DFT results

V2Fe4BeSi (P4/mmm), (210) surface, no spin / GGA-PBEsol / surface energy 3.69 J/m^2